Crystal & Symmetry & Case & Method & Remark & Result \\
\hline
Cu2HgSiTeS3 & Cm, #8 & substitutional La on the Hg site, under the most favorable growth conditions for the defect & r2SCAN with HSE06 band edges & further charges may be stable & formation energy with Fermi level in mid gap 0.60 eV \\
AlTiN2 & P4/mmm, #123 & - & r²SCAN & - & states at the Fermi level 0.25 per eV per atom \\
ScPd2 & Pnma & - & r²SCAN & - & interband ε2 (3 eV) 15; interband ε2 (5 eV) 11 \\
V7Cu & Im-3m, #229 & - & HSE & - & density of states within about 0.2 eV of the Fermi level 0.969 states/eV per atom \\
LaAu2InO4 & P-1, #2 & - & r²SCAN & - & formation energy -1.75 eV per atom \\
cubic yttria & Ia-3, #206 & N–Al defect pair (N(O)–Al(Y)) & HSE & - & transition level above valence band (0/-1) 2.79 eV; transition level below conduction band (0/-1) 2.87 eV \\
La3RhSe2 & I4/mmm, #139 & - & HSE & - & density of states within about 0.2 eV of the Fermi level 0.544 states/eV per atom; shear modulus (Hill average) 31.84 GPa; Young's modulus (Hill average) 82.18 GPa; elastic constant C11 89.94 GPa; elastic constant C12 59.67 GPa; elastic constant C13 33.39 GPa \\
bixbyite In2O3 & Ia-3 & F on O's site next to a vacancy of In & HSE & the host may rearrange around F_O–v_In(+1) & binding energy (positive if they attract) (Fermi level at mid-gap) 0.84 eV \\
TaNb2WTe8 & Imm2, #44 & - & HSE & - & calculated least direct gap 0.36 eV \\
CaScMn2Ge2 & P-3m1 & spins 120° spiral & GGA-PBEsol & - & mean distance to the nearest neighbour 2.659 Å \\
AuAsO4 & C2/c & Ge on As's site & r2SCAN with HSE06 band edges & further charges may be stable & emission width at 300 K (electron capture at charge 0) 0.50 eV \\
EuZn5 & P6/mmm & - & r²SCAN & - & field gradient Vzz (Eu) -0.80 ×10²¹ V/m²; field gradient's asymmetry (Eu) 0.39; quadrupole coupling size (Eu) 17.6 MHz; highest NQR line (Eu) 5.13 MHz \\
Ca7TiN6 & Ibam, #72 & - & r²SCAN & - & mean Bader charge (Ca) 1.41 e; mean Bader charge (Ti) 1.90 e; mean Bader charge (N) -1.96 e \\
Ge3Si3C4 & R3m & at 2 GPa & LDA & - & density of states within about 0.2 eV of the Fermi level 0.210 states/eV per atom \\
Tl2Ca3O6 & Pbam, #55 & - & r²SCAN & - & energy above hull 0.0 meV/atom; cohesive energy 4.63 eV/atom; density 6.68 g/cm³; formation energy with spin-orbit coupling -2.116 eV/atom \\
I4/mmm Pa(110) on Pmc21 AlInN2(010) [wurtzite (10-10)] & - & - & r2SCAN+rVV10 with HSE06 band edges & this method failed a lab check: a barrier's change between two metals on one substrate & electron barrier 0.53 eV; hole barrier 1.99 eV \\